{"compound": "Ni6AlSn", "space_group": "P4/mmm", "method": "r2SCAN", "remark": "the magnetic order is undecided", "maximum on-site magnetic moment [μ_B]": 0.51, "magnetisation μ0M [T]": 0.00, "modulus of the electron spin polarization P(EF) [%]": 0.00, "E(lowest non-FM order) − E(FM) [meV per magnetic atom]": -2}